DFT results

GdS$_2$ (001) [P2$_1$/c], film thickness 7.8 Å / HISS / net moment: 2.33 μB per atom
Mo4C15O3N4Cl8 [Amm2] / r2SCAN+rVV10 / net moment: 0.00 μB per atom
Pd$_4$GaTh$_2$O$_3$ [I4/mmm] / r2SCAN / net moment: 0.00 μB per atom
MoCrFe [Imma] / r2SCAN / net moment: 0.00 μB per atom
CsNaPuF$_6$ [P$\bar{3}$1c] / r2SCAN / net moment: 0.44 μB per atom
Lu$_2$CrTaO$_7$ [P4$_1$22] / r2SCAN+U (remark: the magnetic order is undecided) / net moment: 0.27 μB per atom
Ca3Fe2O5Br2 [I4/mmm] / r2SCAN / net moment: 0.78 μB per atom
Co$_2$GaGe [Fm$\bar{3}$m] / r2SCAN / net moment: 0.36 μB per atom
Mg$_3$Se$_2$S [Cmc2$_1$] / r2SCAN / net moment: 0.00 μB per atom
Cs2RbPu3F12 [R-3m] / r2SCAN+U / net moment: 0.83 μB per atom
Fe$_6$NiIr [Cmmm] / r2SCAN / net moment: 2.37 μB per atom
Hf$_2$GeO$_6$ [P$\bar{1}$] / r2SCAN / net moment: 0.00 μB per atom
K$_2$TlMnBr$_6$ [P$\bar{1}$] / r2SCAN+U+rVV10 / net moment: 0.00 μB per atom
NbTiFe [Imma] / optB88-vdW / net moment: 0.27 μB per atom
Na$_2$Li$_2$MoO$_4$ [C2/m] / r2SCAN / net moment: 0.22 μB per atom
Co3Ga, (100) film, about 7 Å thick / v2-sregTM / net moment: 1.12 μB per atom
Mg$_2$CoIrGe$_2$ [Ibam] / r2SCAN / net moment: 0.00 μB per atom
Y$_2$FeSi$_2$ [Immm] / r2SCAN / net moment: 0.00 μB per atom
NiMnF$_6$ [R$\bar{3}$] / r2SCAN+U / net moment: 0.62 μB per atom [lab value: saturation moment per atom 0.569 μB (LiSbF6 type, 4.2 K, magnetization vs 1/H)]
ordered Ta$_{0.5}$Nb$_{1.5}$Se$_3$ [P6$_3$22] / r2SCAN / net moment: 0.00 μB per atom
Sr$_3$LaMn$_2$Ti$_2$O$_{12}$ [R$\bar{3}$m] / r2SCAN+U / net moment: 0.00 μB per atom
Co$_3$AsO$_6$ [R3] / r2SCAN+U / net moment: 0.00 μB per atom
BaSrCaWO6 [Pc] / r2SCAN / net moment: 0.00 μB per atom
Sc$_3$SiTe$_2$ [P$\bar{3}$m1] / r2SCAN+rVV10 / net moment: 0.00 μB per atom